[DFT (r2SCAN)] tetragonal Ag2BeSiTe4 (space group #121): net moment per formula unit = 0.00 μB